Calculated properties

cubic NiCu$_3$ (space group Pm-3m), with the lattice vectors of NiPt$_3$
functional: HSE
remark: doubtful
minimum optical phonon frequency ω$_{min}$ at the Γ point (imaginary modes negative): 117.9 cm-1

monoclinic Hf(AsO$_4$)F (space group C2/m), hole carriers
functional: HSE06 with spin–orbit coupling
remark: The holes are so heavy that they may hop rather than move in bands, which the calculation assumes
thermoelectric power (TEP) at room temperature with doping of 1e+18 per cubic centimetre: 786 μV K⁻¹
thermoelectric power (TEP) at room temperature with doping of 1e+19 per cubic centimetre: 588 μV K⁻¹
thermoelectric power (TEP) at room temperature with doping of 1e+20 per cubic centimetre: 389 μV K⁻¹
thermoelectric power (TEP) at room temperature with doping of 1e+21 per cubic centimetre: 190 μV K⁻¹

hexagonal GeSb$_4$Te$_7$ (space group P-3m1)
functional: r2SCAN+rVV10
Ge 4s electron count per atom (filled states): 1.9
band center ε_4s − E$_{VBM}$ of occupied Ge states: -7.58 eV
Ge 4p electron count per atom (filled states): 2.2
Sb 5s electron count per atom (filled states): 1.9
band center ε_5s − E$_{VBM}$ of occupied Sb states: -9.24 eV
Sb 5p electron count per atom (filled states): 2.8

LaNbGe (space group P4/nmm)
functional: r²SCAN
imaginary part of the interband dielectric function at 0.5 eV: 22
imaginary part of the interband dielectric function at 0.75 eV: 18
imaginary part of the interband dielectric function at 1 eV: 17
imaginary part of the interband dielectric function at 1.25 eV: 17
imaginary part of the interband dielectric function at 1.5 eV: 19
imaginary part of the interband dielectric function at 2 eV: 21

cubic CaMgAl$_4$ (space group F-43m)
functional: GGA-PBEsol
bulk modulus: 61 GPa

monoclinic ordered KZr$_{0.5}$Ti$_{0.5}$O$_3$ (space group Cm), periodic 1/1 multilayer
functional: B3PW91
theoretical energy band gap: 4.10 eV

tetragonal MnGaSi (space group I4/mmm), (001) slab
functional: the study of adsorption in the RPA (on RPBE's orbitals and structures)
RPA site-preference energy of CO (top minus best other site): 0.06 eV

trigonal Ba$_4$Ir$_2$O$_9$ (space group P-3m1)
functional: r²SCAN
remark: without LO-TO splitting
highest Γ-point phonon frequency: 755 cm-1

orthorhombic SrSbO$_2$Cl (space group Cmcm)
functional: AMSET without the carriers' screening of phonons (r2SCAN's bands fitted to HSE06's, with spin-orbit coupling)
polar optical phonon (POP) fraction of intrinsic hole scattering at 600 K: 99 %
AMSET p-type PF_best/PF_worst at 600 K and the optimal doping for the best axis: 20.7
maximum p-type power factor along the best axis at 600 K from AMSET: 4.2 μW/(cm K²)
electrical conductivity σ computed with AMSET for 10¹⁹ cm⁻³ hole doping at 600 K: 1 S/cm
AMSET carrier mobility at a p-type doping level of 10¹⁹ cm⁻³ and T = 600 K: 1 cm²/Vs

cubic RhPdSi (space group F-43m)
functional: r²SCAN
rhodium 4d density of states at the Fermi energy per eV per rhodium atom: 0.56
palladium 4d density of states at the Fermi energy per eV per palladium atom: 0.24
silicon 3p density of states at the Fermi energy per eV per silicon atom: 0.21

Ta-terminated aluminium diboride-type TaB$_2$(0001)–CuAu(101) interface
functional: r2SCAN+rVV10
interfacial cleavage energy: 4.09 J/m^2
W$_{ad}$ (capped at 2γ_metal): 2.81 J/m^2
equilibrium contact angle: 0 deg
interfacial separation: 2.17 angstrom

triclinic VBrCl$_2$ (space group P-1)
functional: r2SCAN+U+rVV10 shifted to the HSE06 gap
n at 589 nm along the indicatrix axis 25° from the crystallographic c axis: 1.96
refractive index at 589 nm in a direction 51° from the b axis: 2.04
n (λ = 589 nm, E at 29° to a): 2.21

monoclinic Sr$_3$Au$_2$Ge$_2$ (space group C2/m)
functional: r²SCAN
wavelength of the reflectance dip: 710 nm
dip reflectivity R$_{dip}$: 36 %

rhombohedral C$_4$F$_6$ (space group R-3m)
functional: rVV10
remark: doubtful: two programs disagree under rVV10
mean atomic volume: 13.3 Å³ per atom

tetragonal LaB$_4$ (space group P4/mbm)
functional: r²SCAN
formation enthalpy: -0.61 eV/atom

tetragonal Ba$_4$Hf$_3$O$_{10}$ (space group I4/mmm), absolute temperature 300 K
functional: r²SCAN
ω at 50% κ$_{ph}$ accumulation (100 nm grains): 108 cm-1
ω at 90% κ$_{ph}$ accumulation (100 nm grains): 318 cm-1

tetragonal Sr$_3$V$_5$O$_{12}$ (space group I4$_1$/acd)
functional: HSE
largest unsigned sphere-projected magnetic moment among vanadium sites: 1.57 μ_B

triclinic RuP$_3$ (space group P-1), absolute temperature 600 K
functional: r²SCAN
a-axis phonon thermal conductivity κ$_{ph}$: 16 W/(m·K)
κ$_{ph}$ ∥ b: 15 W/(m·K)
c-axis lattice thermal conductivity: 14 W/(m·K)

orthorhombic Cu$_2$CdSiTe$_2$S$_2$ (space group Fmm2), CB electrons
functional: r2SCAN with spin–orbit coupling
remark: The undoped crystal's own electrons and holes change the coefficient by 10 μV/K or more up to 10¹⁹ per cm³ at 900 K, and the second set's often at heavier doping and lower temperature too. Those values hang on the gap, and on giving electrons and holes the same relaxation time. r2SCAN usually makes a gap too narrow. HSE06 gives these bands a gap of 1.14 eV
thermoelectric power (TEP) at 600 K with doping of 1e+18 per cubic centimetre: -459 μV K⁻¹
thermoelectric power (TEP) at 600 K with doping of 1e+19 per cubic centimetre: -274 μV K⁻¹
thermoelectric power (TEP) at 600 K with doping of 1e+20 per cubic centimetre: -117 μV K⁻¹

hexagonal Ti$_4$AlCO$_2$ (space group P6$_3$/mmc)
functional: r²SCAN
real part of the relative permittivity at 633 nm: -3.5
ε$_2$ at 633 nm: 20

trigonal RbTlPaCl$_6$ (space group P-31c)
functional: r2SCAN+rVV10
magnetic moment: 0.11 Bohr magnetons per atom

C₂H₃O₇PU (space group No. 14)
functional: r2SCAN+rVV10
avg. on-site spring constant k of U: 773 N/m
avg. on-site spring constant k of H: 217 N/m
avg. on-site spring constant k of C: 834 N/m
avg. on-site spring constant k of P: 925 N/m
avg. on-site spring constant k of O: 366 N/m

Ti2RuRh (space group Fm-3m)
functional: r²SCAN
titanium 3d density of states at the Fermi energy per eV per titanium atom: 0.91
ruthenium 4d density of states at the Fermi energy per eV per ruthenium atom: 0.39
rhodium 4d density of states at the Fermi energy per eV per rhodium atom: 0.88

monoclinic C$_8$H$_{10}$N$_2$O$_2$ (space group P2$_1$)
functional: r2SCAN+rVV10 shifted to the HSE06 gap
direct optical absorption onset E$_{onset}$ at 1 μm⁻¹: 4.95 eV
theoretical offset of the absorption onset above the band gap: 0.00 eV
direct optical absorption onset E$_{onset}$ at 10 μm⁻¹: 5.06 eV
direct absorption coefficient at 589 nm: 0.00 per μm
ideal solar cell efficiency η (thickness L = 0.5 μm, direct absorption): 0.0 %